First-principles data

PdNiBa6(0001) surface [P-31c], top layer half a plane of Pd, then 3 Ba by DFT-r2SCAN -> surface energy 0.5 J/m2
SnRhNiMn(110) surface [F-43m] by DFT-r2SCAN -> surface energy 1.3 J/m2
Rh6Mg5Sb(100) surface [Immm] by DFT-r2SCAN -> surface energy 1.7 J/m2
Zn3Hf2(150) surface [Cmcm] by DFT-r2SCAN -> surface energy 1.8 J/m2
AlV3C2(10-10) surface [P63/mmc], top layer 0.5 Al (out of VAl), then V (out of VC), C (out of VC), VAl0.5 (out of VAl) and VC by DFT-r2SCAN -> surface energy 2.2 J/m2
CeBa6O8(311) surface [Fm-3m] by DFT-r2SCAN -> surface energy 0.7 J/m2
IrTi3O(010) surface [Cmcm] by DFT-r2SCAN -> surface energy 2.0 J/m2
ordered Ta0.5Nb0.5O2(110) surface [P21] by DFT-r2SCAN -> surface energy 1.1 J/m2